At the r²SCAN+SOC level, RbAgTeCl6 (#149) shows a spin-orbit-induced spin splitting in the valence band of 28 meV, a coefficient α of the SOC-induced valence-band spin splitting of 0.14 eV Å and a conduction band spin-splitting energy of 220 meV.

According to r²SCAN+SOC, LiN3·H2O (#193) has a spin-orbit-induced spin splitting in the valence band of 0.00 meV, a coefficient α of the SOC-induced valence-band spin splitting of 0.00 eV Å, a conduction band spin-splitting energy of 0.00 meV and a spin-splitting coefficient α for conduction electrons of 0.00 eV Å.

According to r²SCAN+SOC, CsPbF5 (#74) has a spin-orbit-induced spin splitting in the valence band of 0.00 meV, a coefficient α of the SOC-induced valence-band spin splitting of 0.00 eV Å, a conduction band spin-splitting energy of 0.00 meV and a spin-splitting coefficient α for conduction electrons of 0.00 eV Å.

According to r²SCAN+SOC, Ag5GaCl8 (#82) has a spin-orbit-induced spin splitting in the valence band of 5 meV, a coefficient α of the SOC-induced valence-band spin splitting of 0.06 eV Å and a conduction band spin-splitting energy of 0.00 meV.

At the r²SCAN+SOC level, La2BiRhO6 (P21/c) shows a spin-orbit-induced spin splitting in the valence band of 0.00 meV, a coefficient α of the SOC-induced valence-band spin splitting of 0.00 eV Å, a conduction band spin-splitting energy of 0.00 meV and a spin-splitting coefficient α for conduction electrons of 0.00 eV Å.

According to r²SCAN+SOC, InSe3 (P1) has a spin-orbit-induced spin splitting in the valence band of 71 meV and a conduction band spin-splitting energy of 30 meV.

At the r²SCAN+SOC level, C8H7ClO (P212121) shows a spin-orbit-induced spin splitting in the valence band of 0.00 meV and a conduction band spin-splitting energy of 0.00 meV.

At the r²SCAN+SOC level, KIrCl4 (#15) shows a spin-orbit-induced spin splitting in the valence band of 0.00 meV, a coefficient α of the SOC-induced valence-band spin splitting of 0.00 eV Å, a conduction band spin-splitting energy of 0.00 meV and a spin-splitting coefficient α for conduction electrons of 0.00 eV Å.

According to r²SCAN+SOC, NaAc5S8 (#82) has a spin-orbit-induced spin splitting in the valence band of 3 meV, a coefficient α of the SOC-induced valence-band spin splitting of 0.10 eV Å and a conduction band spin-splitting energy of 0.00 meV.

According to r²SCAN+SOC, Cs2Sc2ZrTe6 (#12) has a spin-orbit-induced spin splitting in the valence band of 0.00 meV, a coefficient α of the SOC-induced valence-band spin splitting of 0.00 eV Å, a conduction band spin-splitting energy of 0.00 meV and a spin-splitting coefficient α for conduction electrons of 0.00 eV Å.

According to r²SCAN+SOC, CaMgMo2O8 (#119) has a spin-orbit-induced spin splitting in the valence band of 0.00 meV and a conduction band spin-splitting energy of 0.00 meV.

At the r²SCAN+SOC level, C6H8O6U (#2) shows a spin-orbit-induced spin splitting in the valence band of 0.00 meV, a coefficient α of the SOC-induced valence-band spin splitting of 0.00 eV Å, a conduction band spin-splitting energy of 0.00 meV and a spin-splitting coefficient α for conduction electrons of 0.00 eV Å.

According to r²SCAN+SOC, C11H6ClN4O3Re (#2) has a spin-orbit-induced spin splitting in the valence band of 0.00 meV, a coefficient α of the SOC-induced valence-band spin splitting of 0.00 eV Å, a conduction band spin-splitting energy of 0.00 meV and a spin-splitting coefficient α for conduction electrons of 0.00 eV Å.

At the r²SCAN+SOC level, Cs3Au2Br11 (#14) shows a spin-orbit-induced spin splitting in the valence band of 0.00 meV, a coefficient α of the SOC-induced valence-band spin splitting of 0.00 eV Å, a conduction band spin-splitting energy of 0.00 meV and a spin-splitting coefficient α for conduction electrons of 0.00 eV Å.

According to r²SCAN+SOC, C14H18ClN3O4 (#2) has a spin-orbit-induced spin splitting in the valence band of 0.00 meV, a coefficient α of the SOC-induced valence-band spin splitting of 0.00 eV Å, a conduction band spin-splitting energy of 0.00 meV and a spin-splitting coefficient α for conduction electrons of 0.00 eV Å.

According to r²SCAN+SOC, C12H10Br2 (#15) has a spin-orbit-induced spin splitting in the valence band of 0.00 meV, a coefficient α of the SOC-induced valence-band spin splitting of 0.00 eV Å, a conduction band spin-splitting energy of 0.00 meV and a spin-splitting coefficient α for conduction electrons of 0.00 eV Å.

According to r²SCAN+SOC, C11H17Br2InN4OS (#2) has a spin-orbit-induced spin splitting in the valence band of 0.00 meV, a coefficient α of the SOC-induced valence-band spin splitting of 0.00 eV Å, a conduction band spin-splitting energy of 0.00 meV and a spin-splitting coefficient α for conduction electrons of 0.00 eV Å.

At the r²SCAN+SOC level, Fr2KYI6 (#225) shows a spin-orbit-induced spin splitting in the valence band of 0.00 meV, a coefficient α of the SOC-induced valence-band spin splitting of 0.00 eV Å, a conduction band spin-splitting energy of 0.00 meV and a spin-splitting coefficient α for conduction electrons of 0.00 eV Å.

According to r²SCAN+SOC, Zr2CoIrSb2 (Pm) has a spin-orbit-induced spin splitting in the valence band of 0.00 meV, a conduction band spin-splitting energy of 15 meV and a spin-splitting coefficient α for conduction electrons of 0.14 eV Å.

According to r²SCAN+SOC, ScSbO4 (I41md) has a spin-orbit-induced spin splitting in the valence band of 0.00 meV, a conduction band spin-splitting energy of 0.00 meV and a spin-splitting coefficient α for conduction electrons of 0.08 eV Å.

According to r²SCAN+SOC, Nb3Sb2Te5 (#217) has a spin-orbit-induced spin splitting in the valence band of 14 meV and a conduction band spin-splitting energy of 0.00 meV.

At the r²SCAN+SOC level, demicheleite-(I) (bismuth thioiodide) shows a spin-orbit-induced spin splitting in the valence band of 0.00 meV, a coefficient α of the SOC-induced valence-band spin splitting of 0.00 eV Å, a conduction band spin-splitting energy of 0.00 meV and a spin-splitting coefficient α for conduction electrons of 0.00 eV Å.

At the r²SCAN+SOC level, Ca3Ge2As4 (P21/c) shows a spin-orbit-induced spin splitting in the valence band of 0.00 meV, a coefficient α of the SOC-induced valence-band spin splitting of 0.00 eV Å, a conduction band spin-splitting energy of 0.00 meV and a spin-splitting coefficient α for conduction electrons of 0.00 eV Å.

According to r²SCAN+SOC, Na2TlBO3 (#59) has a spin-orbit-induced spin splitting in the valence band of 0.00 meV, a coefficient α of the SOC-induced valence-band spin splitting of 0.00 eV Å, a conduction band spin-splitting energy of 0.00 meV and a spin-splitting coefficient α for conduction electrons of 0.00 eV Å.

At the r²SCAN+SOC level, Cu2ZrS3 (#12) shows a spin-orbit-induced spin splitting in the valence band of 0.00 meV, a coefficient α of the SOC-induced valence-band spin splitting of 0.00 eV Å, a conduction band spin-splitting energy of 0.00 meV and a spin-splitting coefficient α for conduction electrons of 0.00 eV Å.

According to r²SCAN+SOC, anti-PbCl2-type dirubidium sulfide has a spin-orbit-induced spin splitting in the valence band of 0.00 meV, a coefficient α of the SOC-induced valence-band spin splitting of 0.00 eV Å, a conduction band spin-splitting energy of 0.00 meV and a spin-splitting coefficient α for conduction electrons of 0.00 eV Å.

At the r²SCAN+SOC level, Cs2Ag2ZrTe4 (#21) shows a spin-orbit-induced spin splitting in the valence band of 13 meV, a coefficient α of the SOC-induced valence-band spin splitting of 0.19 eV Å, a conduction band spin-splitting energy of 0.00 meV and a spin-splitting coefficient α for conduction electrons of 0.16 eV Å.

According to r²SCAN+SOC, CsAgBe2F6 (#15) has a spin-orbit-induced spin splitting in the valence band of 0.00 meV, a coefficient α of the SOC-induced valence-band spin splitting of 0.00 eV Å, a conduction band spin-splitting energy of 0.00 meV and a spin-splitting coefficient α for conduction electrons of 0.00 eV Å.

According to r²SCAN+SOC, strontium silicofluoride (#148) has a spin-orbit-induced spin splitting in the valence band of 0.00 meV, a coefficient α of the SOC-induced valence-band spin splitting of 0.00 eV Å, a conduction band spin-splitting energy of 0.00 meV and a spin-splitting coefficient α for conduction electrons of 0.00 eV Å.

According to r²SCAN+SOC, Cu2HgSiSe4 (Pmn21) has a spin-orbit-induced spin splitting in the valence band of 0.00 meV, a coefficient α of the SOC-induced valence-band spin splitting of 0.16 eV Å, a conduction band spin-splitting energy of 0.00 meV and a spin-splitting coefficient α for conduction electrons of 0.17 eV Å.

According to r²SCAN+SOC, Ag4AuBr5 (#160) has a spin-orbit-induced spin splitting in the valence band of 38 meV, a coefficient α of the SOC-induced valence-band spin splitting of 1.5 eV Å, a conduction band spin-splitting energy of 32 meV and a spin-splitting coefficient α for conduction electrons of 1.5 eV Å.

At the r²SCAN+SOC level, Rb2Ce2MgS6 (#12) shows a spin-orbit-induced spin splitting in the valence band of 0.00 meV, a coefficient α of the SOC-induced valence-band spin splitting of 0.00 eV Å, a conduction band spin-splitting energy of 0.00 meV and a spin-splitting coefficient α for conduction electrons of 0.00 eV Å.